{"compound": "SrIn2As2", "space_group": "P63/mmc", "method": "r²SCAN", "crystal density [g/cm³]": 5.44, "decomposition energy (negative if stable) [meV atom⁻¹]": -62, "E_coh per atom [eV/atom]": 3.27, "density of states at the Fermi level [per eV per atom]": 0.00}
{"compound": "Sr3P2", "space_group": "P-3m1", "method": "PBE", "crystal density [g/cm³]": 3.38, "E_coh per atom [eV/atom]": 3.42, "measured": "Sr3P2 (phase not stated): density 2.68 g/cm³"}
{"compound": "CeNi11Sb", "space_group": "Imm2", "method": "PBE", "crystal density [g/cm³]": 8.99, "decomposition energy (negative if stable) [meV atom⁻¹]": 56, "E_coh per atom [eV/atom]": 4.72, "density of states at the Fermi level [per eV per atom]": 1.35}
{"compound": "La3SbS3", "space_group": "Cc", "method": "r²SCAN", "crystal density [g/cm³]": 5.69, "E_coh per atom [eV/atom]": 5.49}
{"compound": "MnAlGe", "space_group": "P4/nmm", "method": "PBE", "crystal density [g/cm³]": 6.44, "decomposition energy (negative if stable) [meV atom⁻¹]": 48, "E_coh per atom [eV/atom]": 3.83, "measured": "density 5.65 g/cm³ (tetragonal)"}
{"compound": "cubic CsPbI3", "method": "r²SCAN+rVV10", "crystal density [g/cm³]": 4.86, "decomposition energy (negative if stable) [meV atom⁻¹]": 59, "E_coh per atom [eV/atom]": 2.79}
{"compound": "CsMgI3", "space_group": "I4/mcm", "method": "rev-vdW-DF2", "crystal density [g/cm³]": 4.54, "decomposition energy (negative if stable) [meV atom⁻¹]": 42}
{"compound": "NaSr2Sn3", "space_group": "Cmcm", "method": "r²SCAN+rVV10", "crystal density [g/cm³]": 4.61, "decomposition energy (negative if stable) [meV atom⁻¹]": -2, "E_coh per atom [eV/atom]": 3.21, "density of states at the Fermi level [per eV per atom]": 0.22}
{"compound": "Sc2Cu2Be15", "space_group": "C2/m", "method": "PBE", "crystal density [g/cm³]": 3.12, "decomposition energy (negative if stable) [meV atom⁻¹]": 3, "E_coh per atom [eV/atom]": 3.92, "density of states at the Fermi level [per eV per atom]": 0.31}
{"compound": "MgWO4", "space_group": "P63mc", "method": "PBE", "crystal density [g/cm³]": 2.81, "decomposition energy (negative if stable) [meV atom⁻¹]": -99, "E_coh per atom [eV/atom]": 6.17, "measured": "MgWO4 (P2/c): density 6.89 g/cm³"}
{"compound": "wurtzite ZnS", "space_group": "P63mc", "method": "PBEsol", "crystal density [g/cm³]": 4.221, "average nearest-neighbor distance [Å]": 2.317, "a-axis length [Å]": 3.778, "lattice parameter c [Å]": 6.202, "average S-site bond length (4 nearest neighbors) [Å]": 2.318, "measured": "density 4.09 g/cm³ (wurtzite 2H, X-ray density), a = 3.82, c = 6.26 Å (wurtzite 2H, synthetic)"}
{"compound": "K2O3(ClO4)", "space_group": "Pmn21", "method": "r²SCAN", "crystal density [g/cm³]": 2.14, "decomposition energy (negative if stable) [meV atom⁻¹]": 57, "E_coh per atom [eV/atom]": 2.98}
{"compound": "CuTh2N3", "space_group": "Immm", "method": "r²SCAN", "crystal density [g/cm³]": 9.39, "decomposition energy (negative if stable) [meV atom⁻¹]": 109, "E_coh per atom [eV/atom]": 6.35}
{"compound": "LiLuO2", "space_group": "R-3m", "method": "PBE", "crystal density [g/cm³]": 6.13, "decomposition energy (negative if stable) [meV atom⁻¹]": 102, "E_coh per atom [eV/atom]": 5.82}
{"compound": "InSeCl", "space_group": "P3m1", "method": "r²SCAN+rVV10", "crystal density [g/cm³]": 4.79, "E_coh per atom [eV/atom]": 3.22, "measured": "InSeCl (CdCl2 type, R-3m): density 4.52 g/cm³ (experimental density, not X-ray)"}
{"compound": "TlI-type AgCl", "method": "r²SCAN", "crystal density [g/cm³]": 5.83, "decomposition energy (negative if stable) [meV atom⁻¹]": 30, "E_coh per atom [eV/atom]": 2.70, "measured": "AgCl (Fm-3m): cohesive energy 533.3 kJ/mol, or 2.7636 eV per atom (enthalpy of atomisation at 298.15 K); AgCl (face centered cubic, Fm-3m): density 5.56 g/cm³"}
{"compound": "BeSi4As2", "space_group": "I41/amd", "method": "r²SCAN", "crystal density [g/cm³]": 3.30, "decomposition energy (negative if stable) [meV atom⁻¹]": 14, "E_coh per atom [eV/atom]": 4.19}
{"compound": "Ac2SbI3", "space_group": "Pc", "method": "r²SCAN+D4", "crystal density [g/cm³]": 6.07, "decomposition energy (negative if stable) [meV atom⁻¹]": 165}
{"compound": "TiFeCo2", "space_group": "Fm-3m", "method": "PBE", "crystal density [g/cm³]": 7.45, "decomposition energy (negative if stable) [meV atom⁻¹]": 20, "E_coh per atom [eV/atom]": 5.29, "density of states at the Fermi level [per eV per atom]": 0.73}
{"compound": "Sr2Os2O7", "space_group": "Fd-3m", "method": "r²SCAN", "crystal density [g/cm³]": 7.73, "decomposition energy (negative if stable) [meV atom⁻¹]": 55, "E_coh per atom [eV/atom]": 5.54}
{"compound": "ScZr2N3", "space_group": "I4/mmm", "method": "r²SCAN", "crystal density [g/cm³]": 6.31, "E_coh per atom [eV/atom]": 7.01, "density of states at the Fermi level [per eV per atom]": 0.24}
{"compound": "Ba2Ni2O5", "space_group": "P3m1", "method": "r²SCAN+U", "crystal density [g/cm³]": 5.71}
{"compound": "NHF6", "space_group": "R3m", "method": "r²SCAN+rVV10", "crystal density [g/cm³]": 2.20, "E_coh per atom [eV/atom]": 2.27}
{"compound": "Pd2TeI2", "space_group": "I41/amd", "method": "r²SCAN+rVV10", "crystal density [g/cm³]": 4.82, "decomposition energy (negative if stable) [meV atom⁻¹]": 160, "E_coh per atom [eV/atom]": 3.02}